DFT results

* ordered Ge₀.₂₅Si₀.₇₅ (101) (P4̄m2, tetragonal), top layer half a layer of Si, then GeSi: DFT (r2SCAN) mean surface excess energy per unit area 1.52 J m⁻², depth of empty surface states below the conduction band minimum 0.34 eV, half the trace of the mean surface stress tensor (tensile positive) 0.8 N/m
* Co₃CuAl₄ (P4/mmm, tetragonal), substitutional Cd impurity at the Al site (Cd_Al) (13-fold site), 1 of 16 replaced: DFT-LDA DOS within ~0.4 eV of EF 0.423 states/eV per atom
* ZrNbSi (Pnma): hybrid DFT (HSE06) theoretical Eg 0.0 eV
* glassy Al₂₅Si₁₂.₅O₆₂.₅, substitutional Ga impurity at the Al site (Ga_Al): hybrid DFT (HSE06) (remark: this method failed its lab check; a learned potential made the glass; HSE06 spreads holes too much in silica; the carrier often lies away from the defect) σ[ε(+1/0)] over sites, level referenced to the VBM 0.28 eV
* RbH (rubidium hydride) (P6₃/mmc, hexagonal): DFT (r2SCAN) highest zone-center phonon frequency of the computed cell 784.5 1/cm
* umangite (Cu₃Se₂): DFT (r2SCAN) average on-site plus induced spin moment μs per Se 0.06 μB
* ScTi₅N₆ (C2/m, monoclinic): DFT (r2SCAN) minimum Ti–N interatomic distance 2.10 angstrom, minimum Sc–N interatomic distance 2.16 angstrom
* HgZn₂Te₃ (P3m1, trigonal): GLLB-SC harmonic mean of the directional hole effective masses 0.117 m0
* C9H14O3 (P-1): r2SCAN+rVV10 shifted to the HSE06 gap direct absorption onset at α = 1 μm⁻¹ 4.62 eV, theoretical absorption threshold measured from the band-gap energy 0.03 eV, direct absorption onset at α = 10 μm⁻¹ 4.68 eV, α_direct at λ = 589 nm 0.00 per μm, ideal solar cell efficiency for a 0.5 μm thick absorber with direct absorption only 0.0 %
* CdHfO3 (R-3): hybrid DFT (HSE06) theoretical lowest direct band-gap energy E_dir 4.803 eV
* CaAgAl₂ (R3̄m, rhombohedral): DFT (r2SCAN) ε2 at 0.5 eV excluding the intraband (Drude) term 60, ε2 at 0.75 eV excluding the intraband (Drude) term 44, ε2 at 1 eV excluding the intraband (Drude) term 44, ε2 at 1.25 eV excluding the intraband (Drude) term 32, ε2 at 1.5 eV excluding the intraband (Drude) term 25, ε2 at 2 eV excluding the intraband (Drude) term 18
* MoTeO₆ (R3̄, rhombohedral), vacant Te site (Va_Te), in equilibrium with the competing phases the host would decompose into: r2SCAN with HSE06 band edges (remark: further charges may be stable) E_f(q = -6, EF = E_VBM) 15.48 eV
* Bi₂Hg₄TaO₃F₇ (Pc, monoclinic): r2SCAN+rVV10 ΔEf -2.0 eV/atom
* C₁₀H₂₂N₂O₄Zn (C2/c, monoclinic): r2SCAN + spin-orbit coupling energy separation of the spin-split valence bands 0.00 meV, spin-splitting parameter α of the valence band 0.00 eV Å, conduction-band spin splitting 0.00 meV, CB spin-splitting coefficient α 0.00 eV Å
* C₇H₆Cl₃NO (P2₁2₁2₁, orthorhombic): r2SCAN+rVV10 mean Bader atomic volume of carbon 9.5 Å3, mean Bader atomic volume of hydrogen 6.4 Å3, mean Bader atomic volume of oxygen 17.0 Å3, mean Bader atomic volume of nitrogen 11.2 Å3, mean Bader atomic volume of chlorine 28.2 Å3
* tetragonal AgGaSe₂(110) deposited on tetragonal AgInS₂(110), lattice match 3: hybrid DFT (HSE06) (remark: this method missed its lab check) valence band discontinuity ΔEv (positive if higher in the film) 0.44 eV, conduction band discontinuity ΔEc (positive if higher in the film) 0.38 eV
* LaPtIn (P6̄2m, hexagonal): DFT (r2SCAN) Eliashberg coupling constant λ 0.59, partial λ of the lowest three phonon branches relative to λ_tot 18 %, superconducting transition temperature 1.5 K, anisotropic superconducting transition temperature 1.6 K, McMillan superconducting critical temperature 1.7 K, Tc^AD 1.7 K
* MgHg4Te5 (I-4m2): DFT (r2SCAN) density ρ 6.92 g/cm3, energy above the convex hull of competing phases 6 meV atom⁻¹, cohesive energy (E_coh) 1.86 eV/atom
* Cu₂SiSe₃ (Cmc2₁, orthorhombic), hole transport: r2SCAN + spin-orbit coupling (remark: The undoped crystal's own electrons and holes change the coefficient by 10 μV/K or more up to 10¹⁸ per cm³ at 900 K, and the second set's often at heavier doping and lower temperature too. Those values hang on the gap, and on giving electrons and holes the same relaxation time. r2SCAN usually makes a gap too narrow. HSE06 gives these bands a gap of 1.68 eV) absolute Seebeck coefficient S(T = 600 K) at doping level N = 1e+18 cm⁻³ 669 μV K⁻¹, absolute Seebeck coefficient S(T = 600 K) at doping level N = 1e+19 cm⁻³ 472 μV K⁻¹, absolute Seebeck coefficient S(T = 600 K) at doping level N = 1e+20 cm⁻³ 282 μV K⁻¹, absolute Seebeck coefficient S(T = 600 K) at doping level N = 1e+21 cm⁻³ 126 μV K⁻¹
* hexagonal BN(0001)/antifluorite K₂S(111) junction: r2SCAN+rVV10 work of separation 0.23 J m⁻², minimum atom–atom distance between film and substrate 3.08 angstrom, interface dipole Δ 0.07 eV
* RbNaAlF₆ (P312, trigonal): DFT (r2SCAN) magnetic moment 0.1 μ_B/atom
* monoclinic Zn₂V₂O₇(021) deposited on cubic Cu₃VS₄(110): r2SCAN+rVV10 with HSE06 band edges valence band discontinuity ΔEv (positive if higher in the film) -2.60 eV, conduction band discontinuity ΔEc (positive if higher in the film) -1.15 eV
* Cs₂TcF₆ (P3̄m1, trigonal): r2SCAN and HSE06 highest polar LO phonon frequency 611 1/cm
* NaRhZrO₄ (Imma, orthorhombic), antisite Zr on the Rh sublattice (Zr_Rh): r2SCAN with HSE06 band edges ZPL position for hole capture by a center of charge 0 1.95 eV, classical hole capture barrier (q = 0) 0.07 eV
* CaMg(AsO₄)F (C2/c, monoclinic), substitutional Si impurity at the As site (Si_As): r2SCAN with HSE06 band edges (remark: further charges may be stable) number of unpaired electrons in the 0 charge state 1, number of unpaired electrons in the -1 charge state 0.00
* Sr₂Ca₅Sn₃N₂ (Cmmm, orthorhombic): DFT (r2SCAN) reflectivity for light of wavelength 450 nm 37 %, reflectivity for light of wavelength 550 nm 40 %, reflectivity for light of wavelength 633 nm 35 %, reflectivity for light of wavelength 650 nm 35 %
* C₄H₁₂Br₄CuN₂ (C2/c, monoclinic): r2SCAN+rVV10 single-crystal elastic constant C44 2.7 GPa, single-crystal elastic constant C55 7.8 GPa, single-crystal elastic constant C66 9.4 GPa, single-crystal elastic constant C15 3.1 GPa, single-crystal elastic constant C25 0.8 GPa, single-crystal elastic constant C35 -1.2 GPa
* Ni₃GeS₄ (C2, monoclinic): DFT (r2SCAN) effective mass of holes in a direction inclined at 27° to [101] 0.86 m0, hole effective mass along the b axis 1.1 m0, effective mass of holes in a direction inclined at 17° to [101̄] 2.2 m0
* Na₂ZnSnSe₄ (I4̄2m, tetragonal), I4̄2m-ordered, unlike-pair fraction 33%: DFT (r2SCAN) volume 24 Å³ per atom
* Sr₃Ag₂Bi₄ (C2/m, monoclinic): r2SCAN+rVV10 (remark: metallic, and in good metals electrons carry most of the heat) Pugh's ratio B/G 3.67, vl 2.69 km/s, sound velocity vT (shear mode) 1.20 km/s, Debye velocity 1.36 km/s, θD 129 K, κ_min 0.29 W m⁻¹ K⁻¹
* SrMg₂N₂ (P3̄m1, trigonal), +1% equibiaxial strain in (0001): PET-OMAD-S+D3(BJ) (machine-learned potential) average lattice thermal conductivity at 300 K 12.00 W m⁻¹ K⁻¹, in-plane (⊥ c) lattice thermal conductivity at 300 K 13.26 W m⁻¹ K⁻¹, lattice thermal conductivity parallel to c (300 K) 9.482 W m⁻¹ K⁻¹, direction-averaged lattice contribution to the thermal conductivity at 300 K with every element isotopically pure 12.22 W m⁻¹ K⁻¹
* ZrVP (P6̄2m, hexagonal): DFT (r2SCAN) modulus of elasticity in shear 116 GPa, Young's modulus 284 GPa